Simulation summary

formula, space group, functional, root mean square displacement (RMSD) of Cu along the crystallographic a axis at 298 K [Å], rms displacement of Cu along the b axis at 298 K [Å], Cu c-axis RMS displacement at 298 K [Å], root mean square displacement (RMSD) of B along the crystallographic a axis at 298 K [Å], rms displacement of B along the b axis at 298 K [Å], B c-axis RMS displacement at 298 K [Å]
CuBSeS, "I212121, No. 24", DFT (r2SCAN), 0.107, 0.094, 0.103, 0.079, 0.079, 0.079